BaAlGe [P6̄m2] was studied in r²SCAN, where its absorption of a small sphere in water (400 to 700 nm) equals 12 μm²/μm³ and its absorption of a small sphere in water (700 to 1350 nm) equals 7.7 μm²/μm³.
Within r²SCAN, Ba₃Mg₄Ag₄ [Immm] is found to have an absorption of a small sphere in water (400 to 700 nm) of 33 μm²/μm³ and an absorption of a small sphere in water (700 to 1350 nm) of 4.8 μm²/μm³.
Y₃Mg₃PtCuZn [P6̄] was studied in r²SCAN, where its absorption of a small sphere in water (400 to 700 nm) equals 24 μm²/μm³ and its absorption of a small sphere in water (700 to 1350 nm) equals 5.3 μm²/μm³.
Within r²SCAN, ScCo₄Sn₂Ge₄ [I4̄2m] is found to have an absorption of a small sphere in water (400 to 700 nm) of 10 μm²/μm³ and an absorption of a small sphere in water (700 to 1350 nm) of 3.1 μm²/μm³.